Compound, Symmetry, Functional, Average QTAIM atomic volume of Pd [Å^3], Average QTAIM atomic volume of Cu [Å^3], Average QTAIM atomic volume of Ge [Å^3]
PdCu5Ge2, Pbam, r2SCAN, 15.7, 11.5, 14.6